Computed values

MACE-MPA-0 (machine-learned potential) predicts that the Co-Ru compound Co₃Ru₂ (P4/mmm, No. 123) has a cell volume V of 121.5 Å³ and a number of atoms in the cell of 10.
r2SCAN predicts that Gd2Zn2In (P4/mbm) has a unit cell volume of 230.2 Å³, a number of atoms in the cell of 10 and a volume per atom of 23.02 Å³.
PBEsol gives the thorium platinum germanide ThPt₂Ge₂ (P4/nmm, No. 129) a volume of the conventional unit cell of 186.9 Å³ and a number of formula units Z of 2.
PBEsol gives CaSn2O5 (Cmcm) a conventional cell volume of 457.5 Å³ and a number of formula units Z of 4.
BLYP gives the magnesium cadmium telluride Mg₃CdTe₄ (P4̄3m, No. 215) a unit cell volume of 292.2 Å³ and a number of formula units Z of 1.
SCAN gives Ga₂AlB₂N₅ (R3m, No. 160) a unit-cell volume (hexagonal axes, Z = 3) of 269.7 Å³ and a volume per atom of 8.989 Å³.
r2SCAN+rVV10 gives C₁₃H₁₁BrO₂S (P1̄, No. 2) a unit cell volume of 583.0 Å³ and a number of atoms in the cell of 56.
r2SCAN+U gives TlMnSbO5 (P1) a volume of the conventional unit cell of 124.1 Å³ and a number of formula units Z of 1.
PET-OMAD-S (machine-learned potential) gives BeAg2GeTe4 (I-42m) a cell volume of 450.3 Å³, a number of atoms in the cell of 16 and a volume per atom of 28.14 Å³.
r2SCAN+rVV10 predicts that the Ba-Au-Al compound Ba₂AuAl (R3m, No. 160) has a unit cell volume (hexagonal axes, Z = 3) of 480.1 Å³.
r2SCAN gives the La-Ag-In compound LaAgIn₅ (P4/mmm, No. 123) a unit cell volume of 180.9 Å³ and a number of formula units Z of 1.
PBEsol predicts that LiAsSe₂ (C2/m, No. 12) has a conventional cell volume (16 atoms) of 328.6 Å³ and a volume per atom of 20.54 Å³.
r2SCAN+rVV10 predicts that the mercury zinc telluride HgZnTe₂ (I4̄2d, No. 122) has a unit-cell volume of 498.6 Å³ and a number of formula units Z of 4.
r2SCAN predicts that the barium yttrium copper telluride BaYCuTe₃ (Cmcm, No. 63) has a unit cell volume of 757.9 Å³, a number of formula units Z of 4 and a volume per atom of 31.58 Å³.
r2SCAN gives the magnesium copper tin selenide MgCu₂SnSe₄ (P4̄2m, No. 111) a cell volume (Z = 1) of 191.9 Å³.
r2SCAN gives LiNbO3-type LiUO₃ a cell volume (hexagonal axes, Z = 6) of 382.8 Å³ and a volume per atom of 12.76 Å³.
r2SCAN+D3(BJ) gives the Mo-Nb-Al compound MoNbAl₄ (P2, No. 3) a unit cell volume of 282.8 Å³, a number of formula units Z of 3 and a volume per atom of 15.71 Å³.
r2SCAN predicts that the barium tantalum copper arsenide BaTaCu₂As₃ (Pnma, No. 62) has a unit cell volume (28 atoms) of 568.1 Å³.
PET-MAD-S 1.6 (machine-learned potential) gives Ra₂Be₄AsP₃ (Amm2, No. 38) a unit cell volume of 392.9 Å³ and a number of formula units Z of 2.
r2SCAN predicts that the zirconium germanide Zr₂Ge (I4/mcm, No. 140) has a volume of the conventional unit cell (Z = 4) of 240.4 Å³.
r2SCAN+rVV10 gives the rhenium oxide Re₂O₇ (P2₁2₁2₁, No. 19) a unit cell volume (72 atoms) of 996.5 Å³.
r2SCAN gives the potassium nickel oxide KNiO₂ (C2/c, No. 15) a unit cell volume of 284.5 Å³ and a number of formula units Z of 4.
HSE06 gives the Co-Ni-Cu compound CoNi₃Cu₂ (P3̄m1, No. 164) (remark: doubtful) a unit cell volume (12 atoms) of 143.3 Å³.
LDA predicts that the tantalum vanadium gallium carbide TaV₃Ga₂C₂ (P3m1, No. 156) has a volume of the unit cell (Z = 1) of 95.51 Å³.
SevenNet-0 (machine-learned potential) predicts that ordered Sr₀.₅Ca₀.₅CoO₂ (I4/mmm, No. 139) has a volume of the unit cell of 209.6 Å³ and a number of atoms in the cell of 16.
r2SCAN+rVV10 predicts that suredaite (PbSnS₃) has a volume of the conventional unit cell (20 atoms) of 470.6 Å³.
r2SCAN gives the barium nickel germanide BaNiGe (P4/nmm, No. 129) a volume of the conventional unit cell of 168.9 Å³ and a number of formula units Z of 2.
rev-vdW-DF2 predicts that the tin rhenium sulfide SnReS₄ (P3m1, No. 156) has a cell volume V of 123.3 Å³ and a number of atoms in the cell of 6.
MACE-MPA-0 (machine-learned potential) gives the chromium manganese oxide CrMnO₄ (P2₁/m, No. 11) a cell volume V (Z = 2) of 127.4 Å³ and a volume per atom of 10.62 Å³.
PET-OMat-S+D3(BJ) (machine-learned potential) gives ordered Mg₀.₅Zn₀.₅Se₀.₅S₀.₅ (Pna2₁, No. 33) a unit cell volume (16 atoms) of 360.0 Å³.
HSE06 predicts that Ag₂ZnSnSe₃Te (Cm, No. 8) has a cell volume V of 446.9 Å³ and a number of atoms in the cell of 16.
r2SCAN gives the potassium vanadium oxide K₃V₃O₈ (P3̄m1, No. 164) a conventional cell volume of 202.2 Å³ and a number of atoms in the cell of 14.